{"formula": "rhombohedral TbNaS2", "sg": "R-3m", "case": "electron transport", "xc": "r²SCAN with spin–orbit coupling", "Seebeck coefficient at 600 K (doping 1e+18 per cm³) [μV/K]": -625, "Seebeck coefficient at 600 K (doping 1e+19 per cm³) [μV/K]": -427, "Seebeck coefficient at 600 K (doping 1e+20 per cm³) [μV/K]": -235, "Seebeck coefficient at 600 K (doping 1e+21 per cm³) [μV/K]": -83}
{"formula": "monoclinic HfSi2O6", "sg": "C2/c", "case": "electron transport", "xc": "HSE06 with spin–orbit coupling", "remark": "The electrons are so heavy that they may hop rather than move in bands, which the calculation assumes", "Seebeck coefficient at 600 K (doping 1e+18 per cm³) [μV/K]": -806, "Seebeck coefficient at 600 K (doping 1e+19 per cm³) [μV/K]": -608, "Seebeck coefficient at 600 K (doping 1e+20 per cm³) [μV/K]": -409, "Seebeck coefficient at 600 K (doping 1e+21 per cm³) [μV/K]": -211}
{"formula": "monoclinic BiSe2", "sg": "C2/m", "case": "electron transport", "xc": "HSE06 with spin–orbit coupling", "Seebeck coefficient at 600 K (doping 1e+18 per cm³) [μV/K]": -469, "Seebeck coefficient at 600 K (doping 1e+19 per cm³) [μV/K]": -286, "Seebeck coefficient at 600 K (doping 1e+20 per cm³) [μV/K]": -164, "Seebeck coefficient at 600 K (doping 1e+21 per cm³) [μV/K]": -56}
{"formula": "monoclinic WBiSbO6", "sg": "C2", "case": "p-type transport", "xc": "HSE06 with spin–orbit coupling", "Seebeck coefficient at 600 K (doping 1e+18 per cm³) [μV/K]": 719, "Seebeck coefficient at 600 K (doping 1e+19 per cm³) [μV/K]": 520, "Seebeck coefficient at 600 K (doping 1e+20 per cm³) [μV/K]": 323, "Seebeck coefficient at 600 K (doping 1e+21 per cm³) [μV/K]": 131}
{"formula": "tetragonal CsSH", "sg": "I4/m", "case": "p-type transport", "xc": "HSE06 with spin–orbit coupling", "Seebeck coefficient at 600 K (doping 1e+18 per cm³) [μV/K]": 751, "Seebeck coefficient at 600 K (doping 1e+19 per cm³) [μV/K]": 553, "Seebeck coefficient at 600 K (doping 1e+20 per cm³) [μV/K]": 359, "Seebeck coefficient at 600 K (doping 1e+21 per cm³) [μV/K]": 191}
{"formula": "orthorhombic Bi2BaSe4", "sg": "Cmcm", "case": "electron transport", "xc": "HSE06 with spin–orbit coupling", "Seebeck coefficient at 600 K (doping 1e+18 per cm³) [μV/K]": -290, "Seebeck coefficient at 600 K (doping 1e+19 per cm³) [μV/K]": -179, "Seebeck coefficient at 600 K (doping 1e+20 per cm³) [μV/K]": -71}
{"formula": "tetragonal Cr2AgYO8", "sg": "I-4", "case": "electron transport", "xc": "HSE06 with spin–orbit coupling", "Seebeck coefficient at 600 K (doping 1e+18 per cm³) [μV/K]": -670, "Seebeck coefficient at 600 K (doping 1e+19 per cm³) [μV/K]": -471, "Seebeck coefficient at 600 K (doping 1e+20 per cm³) [μV/K]": -275, "Seebeck coefficient at 600 K (doping 1e+21 per cm³) [μV/K]": -98}
{"formula": "Sr2PdF6", "sg": "Cmce", "case": "electrons", "xc": "r²SCAN with spin–orbit coupling", "remark": "The electrons are so heavy that they may hop rather than move in bands, which the calculation assumes", "Seebeck coefficient at 600 K (doping 1e+18 per cm³) [μV/K]": -827, "Seebeck coefficient at 600 K (doping 1e+19 per cm³) [μV/K]": -629, "Seebeck coefficient at 600 K (doping 1e+20 per cm³) [μV/K]": -430, "Seebeck coefficient at 600 K (doping 1e+21 per cm³) [μV/K]": -226}
{"formula": "tetragonal ZnCdSe2", "sg": "P-4m2", "case": "electron transport", "xc": "HSE06 with spin–orbit coupling", "Seebeck coefficient at 600 K (doping 1e+18 per cm³) [μV/K]": -320, "Seebeck coefficient at 600 K (doping 1e+19 per cm³) [μV/K]": -143, "Seebeck coefficient at 600 K (doping 1e+20 per cm³) [μV/K]": -43}
{"formula": "monoclinic C4H8Cl2GeO2", "sg": "C2/c", "case": "electron transport", "xc": "HSE06 with spin–orbit coupling", "Seebeck coefficient at 600 K (doping 1e+18 per cm³) [μV/K]": -709, "Seebeck coefficient at 600 K (doping 1e+19 per cm³) [μV/K]": -511, "Seebeck coefficient at 600 K (doping 1e+20 per cm³) [μV/K]": -315, "Seebeck coefficient at 600 K (doping 1e+21 per cm³) [μV/K]": -133}
{"formula": "AuBS2", "sg": "C2/c", "case": "holes", "xc": "HSE06 with spin–orbit coupling", "Seebeck coefficient at 600 K (doping 1e+18 per cm³) [μV/K]": 605, "Seebeck coefficient at 600 K (doping 1e+19 per cm³) [μV/K]": 408, "Seebeck coefficient at 600 K (doping 1e+20 per cm³) [μV/K]": 218, "Seebeck coefficient at 600 K (doping 1e+21 per cm³) [μV/K]": 65}
{"formula": "tetragonal ZnCa4O5", "sg": "I4", "case": "electron transport", "xc": "HSE06 with spin–orbit coupling", "Seebeck coefficient at 600 K (doping 1e+18 per cm³) [μV/K]": -472, "Seebeck coefficient at 600 K (doping 1e+19 per cm³) [μV/K]": -277, "Seebeck coefficient at 600 K (doping 1e+20 per cm³) [μV/K]": -110}